According to DFT-r2SCAN, Ta₅Mo₃ (P2/m) has a calculated E_gap of 0.00 eV.
At the DFT-PBEsol level, TaFe₂S₄ (Cm) (same cell size and shape as VFe₂S₄) shows a calculated E_gap of 0.00 eV.
According to DFT-HSE06, Zn8Ta15MoN32 (P1) has a calculated E_gap of 0.94 eV.
At the DFT-HSE06 level, Sr10N5BrCl4 (R-3m) shows a calculated E_gap of 2.93 eV.
According to HSE06+D3, C₂N₂Te (Cmce) (at 1.5 GPa) has a calculated E_gap of 4.03 eV.
At the r²SCAN+rVV10 level, In₂GeTe₄ (I4̄2m) shows a calculated E_gap of 0.00 eV.
According to DFT-HSE06, CaZrSi2O7 (C2) has a calculated E_gap of 6.59 eV.
According to DFT-HSE06, CuRuO₄ (P2₁/c) has a calculated E_gap of 0.65 eV.
At the DFT-HSE06 level, Pd₇Cu₄Sn (P3̄m1) shows a calculated E_gap of 0.00 eV.
At the r²SCAN+rVV10 level, Cs3Na2PuBr9 (P-3m1) shows a calculated E_gap of 0.14 eV.
At the r²SCAN+rVV10 level, H₅BNCl (Cmc2₁) shows a calculated E_gap of 6.25 eV.
According to DFT-HSE06, Ca₂MgH₆ (P3̄m1) has a calculated E_gap of 2.96 eV.
According to HSE06+D3, C10H6O2 (P-1) has a calculated E_gap of 3.83 eV.
At the DFT-HSE06 level, SrTe₂F₁₀ (C2/c) shows a calculated E_gap of 6.56 eV.
At the DFT-HSE06 level, TiZnAl2 (I4/mmm) shows a calculated E_gap of 0.00 eV.
At the r²SCAN+rVV10 level, RbTe₃ (C2/m) shows a calculated E_gap of 0.07 eV.
At the DFT-PBEsol level, SrAuS₂ (C2/m) shows a calculated E_gap of 0.57 eV.
At the DFT-HSE06 level, Ag₂Zn₃Al₃ (R32) shows a calculated E_gap of 0.00 eV.
At the DFT-HSE06 level, Ca₂SnO₂S₂ (C2/m) shows a calculated E_gap of 3.41 eV.
According to DFT-r2SCAN, Tl2Ru2O7 (Fd-3m) has a calculated E_gap of 0.07 eV.
According to DFT-HSE06, AgMnUSe₄ (Imma) has a calculated E_gap of 0.00 eV.
According to DFT-HSE06, Pb₂NiF₆ (P3̄) has a calculated E_gap of 5.47 eV.
At the DD-r²SCANH level, BaZn₂O₃ (Immm) shows a calculated E_gap of 4.07 eV.
At the DFT-r2SCAN level, Y₄Pd₁₂Zn (Im3̄m) shows a calculated E_gap of 0.00 eV.
According to DFT-r2SCAN, Y₂AgAu₂ (P4/mbm) has a calculated E_gap of 0.00 eV.
At the DFT-HSE06 level, NaPaN₂ (R3̄m) shows a calculated E_gap of 3.50 eV.
According to DFT-HSE06, B₃AsO₆ (R3) has a calculated E_gap of 6.86 eV.
At the r²SCAN+U level, LiBaPuO₅ (C2/c) shows a calculated E_gap of 1.94 eV.
At the r²SCAN+SOC level, MoAl4 (R-3m) shows a calculated E_gap of 0.00 eV.
According to DFT-HSE06, LaPuO₂Br₂ (P4mm) has a calculated E_gap of 2.65 eV.
At the r²SCAN+rVV10 level, AlHTe (Pnnm) shows a calculated E_gap of 3.09 eV.
According to GW (G0W0@r²SCAN), InAl₃N₄ (Cm) has a calculated E_gap of 3.94 eV.